First-principles data

- Cu3AlSe4 (I-42m): r2SCAN Λ50 at 300 K (phonon BTE, r2SCAN) 137.6 nm, fractional four-phonon contribution to the inverse lifetime of heat-carrying phonons at 300 K from Boltzmann transport theory at the r2SCAN level 18.2 %
- tetragonal Al2GeTe (I-42d, no. 122), p-type carriers: HSE06 with spin–orbit coupling largest ratio of power factor to scattering time at 300 K with a thermopower of at least 100 μV/K in magnitude 8.2 ×10¹⁰ W/(m K² s), largest ratio of power factor to scattering time at 600 K with a thermopower of at least 100 μV/K in magnitude 32 ×10¹⁰ W/(m K² s)
- melt-quenched amorphous Ge0.19As0.45Se0.36: r2SCAN with HSE06's shift (remark: a learned potential made the glass; this method failed a lab check: Tauc gap, between like materials) calculated Tauc-plot optical bandgap 1.267 eV
- ZrFeB4 (Cmmm): r2SCAN nearest-neighbour spacing d(B–B) 1.69 Å, shortest Fe–B distance 2.17 Å, shortest Zr–B distance 2.51 Å
- orthorhombic OsNiLa (Imma, no. 74): r2SCAN interband part of Im ε(ω) at a photon energy of 3 eV 20, interband part of Im ε(ω) at a photon energy of 5 eV 10
- tetragonal IrMn2Si (I-4m2, no. 119): r2SCAN 450 nm reflectance 52 %, 550 nm reflectance 53 %, 633 nm reflectance 51 %, 650 nm reflectance 51 %
- tetragonal IrBa2N (I-42d, no. 122): r2SCAN+rVV10 interband part of Im ε(ω) at a photon energy of 0.5 eV 26, interband part of Im ε(ω) at a photon energy of 0.75 eV 34, interband part of Im ε(ω) at a photon energy of 1 eV 18, interband part of Im ε(ω) at a photon energy of 1.25 eV 10, interband part of Im ε(ω) at a photon energy of 1.5 eV 8.7, interband part of Im ε(ω) at a photon energy of 2 eV 8.3
- orthorhombic Al2Cu5Pd (Pbam, no. 55): r2SCAN volume-specific absorption cross-section σ_abs/V of a small sphere in H₂O (400–700 nm) 26 μm²/μm³, volume-specific absorption cross-section σ_abs/V of a small sphere in H₂O (700–1350 nm) 1.9 μm²/μm³
- rhombohedral NiI3 (R-3, no. 148): r2SCAN+U+rVV10 energy cost of exfoliation per unit area (ΔE_exf) 14.9 meV/Å^2, exfoliation energy E_exf 70 meV atom⁻¹, N(EF) of the monolayer 0.72 per eV per atom, Φ_monolayer 6.15 eV, monolayer total magnetic moment 1.28 μB per formula unit
- orthorhombic Sc2CaSiN4 (Cmcm, no. 63): r2SCAN V/N 11.8 Å^3/atom
- hexagonal GaAlTi4O2 (P-6m2, no. 187), 1 + 1 superlattice: HSE06 V/N 12.6 Å^3/atom
- cubic GaIr7 (Fm-3m, no. 225): HSE06 frequency of the lowest Γ-point optical mode (negative values denote imaginary frequencies) 88.82 cm^-1
- trigonal SnTiO (P3m1, no. 156): HSE06 calculated band gap 0.00 eV
- rhombohedral Cr2LiAsO6 (R3, no. 146): r2SCAN+U 300 K effective density of valence-band states NV 1.2e+21 cm⁻³, ΔE to next VB (same spin) 0.07 eV, absolute energy difference between the majority- and minority-spin VBMs 1.46 eV
- monoclinic Ga4Ca5 (C2/m, no. 12): r2SCAN stiffness matrix element C44 31.0 GPa, stiffness matrix element C55 22.7 GPa, stiffness matrix element C66 31.2 GPa, stiffness matrix element C15 -8.0 GPa, stiffness matrix element C25 5.4 GPa, stiffness matrix element C35 -13.9 GPa
- hexagonal ZrHf2 (P6/mmm, no. 191), no spin: r2SCAN calculated density 11.00 g/cm³, DOS at the Fermi level 0.85 per eV per atom
- orthorhombic OsPrH5 (Cmcm, no. 63): r2SCAN shortest Os–H distance 1.69 Å, shortest Pr–H distance 2.39 Å
- monoclinic InScS3 (P21/m, no. 11): r2SCAN+rVV10 B0 32 GPa
- orthorhombic ordered Ta0.9375Nb0.0625 (Cmmm, no. 65): r2SCAN 450 nm reflectance 41 %, 550 nm reflectance 35 %, 633 nm reflectance 55 %, 650 nm reflectance 61 %
- amorphous Ti85W8Zr7 oxide: r2SCAN+rVV10 (remark: a learned potential made the glass) 300 K min. thermal conductivity (Cahill-Pohl) 1.1 W/m-K, high-temperature limit of the Cahill-Pohl minimum thermal conductivity 1.3 W/m-K, longitudinal sound velocity 5.95 km s⁻¹, transverse sound velocity 3.13 km s⁻¹
- trigonal Bi2Pd4Ba3As2 (P-3m1, no. 164): r2SCAN+rVV10 Bi-site Vzz -15.4 ×10²¹ V/m², Bi quadrupolar asymmetry parameter ηQ 0.00, Bi NQCC (absolute value) 158 MHz, highest Bi NQR frequency 26.3 MHz, As-site Vzz -12.2 ×10²¹ V/m², As quadrupolar asymmetry parameter ηQ 0.00
- tetragonal Cu4LaGeP2 (P4/nmm, no. 129): r2SCAN Cu NQCC (absolute value) 5.29 MHz, highest Cu NQR frequency 2.72 MHz, P-site Vzz 8.56 ×10²¹ V/m², P quadrupolar asymmetry parameter ηQ 0.17
- monoclinic Tl3AgBa2 (Cm, no. 8): r2SCAN mean atoms-in-molecules (AIM) basin volume for Ba 30.1 Å^3, mean atoms-in-molecules (AIM) basin volume for Ag 29.9 Å^3, mean atoms-in-molecules (AIM) basin volume for Tl 35.4 Å^3
- cubic IrRhVMg (F-43m, no. 216): r2SCAN λ at the reflectance dip 570 nm, reflectance at the dip minimum 53 %